Calculated properties

formula; symmetry; system; theory; result
Ca5Zn4; C2/m; -; r²SCAN; "CIE 1976 lightness 88; color coordinate a* 2; b* value 6; CIELAB chroma 6"
Cu2CdSiS2Se2; Fmm2; at 2 GPa; GGA-PBEsol; atomic volume 19.7 Å³ per atom